Calculated properties

Ag2NaTa3O9 in P-3m1 was studied in PBEsol (remark: without LO-TO splitting), where its highest zone-center phonon frequency equals 934 cm-1. Zr2TiZnN in P4/mmm was studied in r²SCAN, where its log moment slope with log volume equals 1.52 and its hydrostatic bulk modulus equals 153 GPa.